Computed values

Q: What does r2SCAN give for ZrRh2IrB [P4/mmm]?
A: The principal component of the electric field gradient at the zirconium site is 1.81 ×10²¹ V/m², the asymmetry parameter of the electric field gradient at Zr is 0.00, the unsigned quadrupole coupling constant (QCC) of Zr is 7.71 MHz, the Zr NQR frequency ν_NQR (highest line) is 2.31 MHz and the principal component of the electric field gradient at the rhodium site is -2.92 ×10²¹ V/m².

Q: What does r2SCAN give for ZrCuZn [P-6m2]?
A: The number of electrons in occupied 4d states per Zr atom is 3.5, the Zr 4d-band center vs. EF (occupied states) is -2.06 eV, the number of electrons in occupied 3d states per Cu atom is 9.7, the Cu 3d-band center vs. EF (occupied states) is -3.30 eV, the number of electrons in occupied 3d states per Zn atom is 9.9 and the Zn 3d-band center vs. EF (occupied states) is -7.45 eV.

Q: What does r2SCAN with HSE06 band edges give for As on Ge's site in Ca2Ge [Pnma] (in the growth that favours it most)?
A: The formation energy (charge +1, Fermi level at VBM) is -0.31 eV and the formation energy (charge 0, Fermi level at VBM) is 0.42 eV.

Q: What does r2SCAN give for Zn2SiS4 [I-42m]?
A: The magnetization M is 0.00 μ_B/atom.